Calculated properties

Formula; Space group; Functional; Result
SiGe4C; Cm, #8; DFT (r2SCAN); "conventional cell volume 219.2 Å³; number of atoms in the cell 12"
Ca3Mg2As3; P63/mcm; r2SCAN+rVV10; "cell volume V (Z = 2) 371.0 Å³; volume per atom 23.19 Å³"
Ba2Cl3Br; P-3m1; SevenNet-0 (machine-learned potential); conventional cell volume (6 atoms) 180.8 Å³
Ta3NbC4; R-3m, #166; DFT (LDA); "conventional cell volume (hexagonal axes) 260.1 Å³; number of formula units Z 3; volume per atom 10.84 Å³"